DFT results

Rh2AlSi2 in C2/m by PET-MAD-S 1.6 (machine-learned potential) → volume of the conventional unit cell 143.2 Å³, number of formula units Z 2, volume per atom 14.32 Å³
Tl₃MoO₄(HSeO₃)·2H₂O in P1 by r²SCAN+rVV10 → volume of the conventional unit cell 289.6 Å³, number of formula units Z 1
Au₂AgAl in R3̄m by MACE-MPA-0 (machine-learned potential) → volume of the conventional unit cell (hexagonal axes) 212.6 Å³, number of atoms in the cell 12, volume per atom 17.72 Å³
ordered SrHf₀.₅Ti₀.₅O₃ in I4/m by DFT (PBEsol) → volume of the conventional unit cell (20 atoms) 252.2 Å³
C8H14CdCl2N6O2 in P-1 by r²SCAN+rVV10 → volume of the conventional unit cell 662.6 Å³, number of atoms in the cell 66
perovskite zinc metagermanate in Pnma by DFT (PBEsol) → volume of the conventional unit cell 187.0 Å³, number of formula units Z 4, volume per atom 9.351 Å³
RbBaLaTi₃O₉ in Cm by DFT (r2SCAN) → volume of the conventional unit cell (Z = 2) 377.7 Å³
Ti₄Mn₃Ru in P4/mmm by DFT (r2SCAN) → volume of the conventional unit cell (8 atoms) 111.8 Å³
Ir₂Ni in Immm by DFT (PBEsol) → volume of the conventional unit cell 77.39 Å³, number of formula units Z 2
L21 Rh₂MnSb by DFT (r2SCAN) → volume of the conventional unit cell (16 atoms) 247.8 Å³
Pb₄As in I4/mmm by DFT-LDA → volume of the conventional unit cell (Z = 2) 267.4 Å³, volume per atom 26.74 Å³
LiAuC₂ in P6̄m2 by DFT (r2SCAN) → volume of the conventional unit cell 64.53 Å³, number of formula units Z 1